Calculated properties

MnF3 (manganese(III) fluoride) [P321, #150]
functional: r2SCAN+U
Curie temperature TC: 125 K
mean-field ordering temperature: 178 K
θCW: 178 K
bandwidth of spin-wave excitations: 46 meV
spin wave stiffness parameter Dsw: 48 meV Å²
micromagnetic exchange stiffness: 1.6 pJ/m
lab value: MnF3 (C2/c): Curie-Weiss temperature 8 K (Curie-Weiss fit 90 to 290 K, magnetic susceptibility)